Computed values

| Compound | Space group | Method | Remark | Result |
|---|---|---|---|---|
| CoNiMo2 | No. 123 | r2SCAN+rVV10 | doubtful | cell volume V 50.90 Å³; number of atoms in the cell 4 |
| LiPSe2 | No. 12 | PBE+D3(BJ) | - | unit cell volume (16 atoms) 311.3 Å³; volume per atom 19.46 Å³ |
| CsCl-type cesium iodide | - | PBE | - | volume of the conventional unit cell 101.5 Å³; number of formula units Z 1 |
| SnMgCa | No. 129 | HSE06 | - | unit-cell volume (6 atoms) 165.8 Å³ |
| Zn10YCa | No. 47 | r2SCAN | - | unit-cell volume (12 atoms) 201.2 Å³ |
| ZnCdMg6O8 | No. 12 | MACE-MPA-0 (machine-learned potential) | - | unit cell volume 326.9 Å³; number of formula units Z 2 |
| TiZnCu2Te4 | No. 82 | r2SCAN | - | unit cell volume (Z = 2) 440.0 Å³; volume per atom 27.50 Å³ |
| W3Al | No. 71 | PBEsol | - | unit cell volume 123.1 Å³; number of atoms in the cell 8; volume per atom 15.39 Å³ |
| K3SbO4 | No. 218 | MACE-MPA-0 (machine-learned potential) | - | conventional cell volume (16 atoms) 347.8 Å³ |
| Cu5Cr | No. 8 | HSE06 | - | cell volume V 152.6 Å³; number of atoms in the cell 12; volume per atom 12.72 Å³ |
| SnMnNa2STe3 | No. 8 | PBEsol | - | conventional cell volume 476.5 Å³; number of formula units Z 2; volume per atom 29.78 Å³ |
| Cu3AsS4 | P-43m | rMS-RPBEl | - | volume of the conventional unit cell 148.9 Å³; number of atoms in the cell 8; volume per atom 18.61 Å³ |
| GaFeCo2 | No. 225 | r2SCAN | - | unit cell volume (Z = 4) 182.4 Å³ |
| AlGa3N3As | No. 6 | r2SCAN | - | unit cell volume (Z = 1) 108.1 Å³ |
| NiTeS2 | No. 166 | r2SCAN | - | volume of the unit cell (hexagonal axes, 12 atoms) 236.2 Å³; volume per atom 19.68 Å³ |
| Ag3Mg2Y | No. 164 | r2SCAN | - | unit cell volume (Z = 1) 121.3 Å³; volume per atom 20.22 Å³ |
| Ho2Ba3P4S16 | No. 60 | revTPSS | - | unit cell volume 2506 Å³; number of formula units Z 4 |
| AuScO2 | P63/mmc | PET-OMat-S (machine-learned potential) | - | cell volume (8 atoms) 113.6 Å³; volume per atom 14.20 Å³ |
| VHfS4 | No. 7 | PBEsol | - | unit cell volume (12 atoms) 216.1 Å³ |
| Nb2SSe3 | P3m1 | r2SCAN+rVV10 | - | unit cell volume 131.9 Å³; number of formula units Z 1 |
| Al3Pd17Fe10 | No. 5 | r2SCAN | - | unit cell volume 841.8 Å³; number of formula units Z 2 |
| W3Ta2CN4 | No. 187 | PBEsol | - | volume of the conventional unit cell 104.1 Å³; number of atoms in the cell 10; volume per atom 10.41 Å³ |
| K6NI3 | No. 225 | PET-MAD-S 1.6 (machine-learned potential) | - | unit cell volume (40 atoms) 1732 Å³; volume per atom 43.29 Å³ |
| sodium hexafluoroindate | No. 225 | PBEsol | - | unit cell volume 604.6 Å³; number of formula units Z 4 |
| In2Pd | No. 225 | BEEF-vdW | - | cell volume (12 atoms) 281.0 Å³ |
| SnAuAg | No. 166 | PBEsol | - | volume of the unit cell (hexagonal axes) 378.8 Å³; number of atoms in the cell 18 |
| CrB-type niobium monoboride | - | optB86b-vdW | - | volume of the conventional unit cell (8 atoms) 91.86 Å³ |
| NiAs-type vanadium monosulfide | - | AM05 | - | unit-cell volume 50.83 Å³; number of atoms in the cell 4; volume per atom 12.71 Å³ |
| Ir2SbAsS2 | No. 4 | r2SCAN | - | cell volume V (12 atoms) 210.9 Å³ |
| CsAgPdSe2 | Imm2 | r2SCAN | - | conventional cell volume (10 atoms) 297.2 Å³; volume per atom 29.72 Å³ |
| HgB2C8N8 | No. 164 | r2SCAN+rVV10 | - | conventional cell volume (Z = 1) 309.9 Å³ |
| CoAg | P-6m2 | PBEsol | - | volume of the unit cell 27.55 Å³; number of formula units Z 1 |